At the PET-OMAD-S (machine-learned potential) level, HgZn4As3 (R-3m, No. 166) shows a unit cell volume (hexagonal axes) of 471.3 Å³ and a number of formula units Z of 3.
At the PBEsol level, HgBe2Zn2STe4 (P1, No. 1) shows a unit cell volume of 490.9 Å³, a number of atoms in the cell of 20 and a volume per atom of 24.55 Å³.
At the r2SCAN level, Sr2Y2CP2 (P4/nmm, No. 129) shows a volume of the conventional unit cell (Z = 4) of 802.8 Å³ and a volume per atom of 28.67 Å³.
At the PET-OMAD-S (machine-learned potential) level, RuIr3 (Pmmm) shows a volume of the conventional unit cell (4 atoms) of 55.46 Å³ and a volume per atom of 13.87 Å³.
According to HSE06, BaMgAu2 (R-3m, No. 166) has a unit cell volume (hexagonal axes) of 329.0 Å³, a number of formula units Z of 3 and a volume per atom of 27.41 Å³.
At the MACE-MPA-0 (machine-learned potential) level, Rh2GeAs (Pmc21, No. 26) shows a unit cell volume of 126.1 Å³ and a number of atoms in the cell of 8.
At the SevenNet-l3i5 (machine-learned potential) level, NiAu7 (Fm-3m, No. 225) shows a unit cell volume of 556.6 Å³ and a number of formula units Z of 4.
According to r2SCAN, TiW (P42/mmc) has a volume of the unit cell (8 atoms) of 128.7 Å³.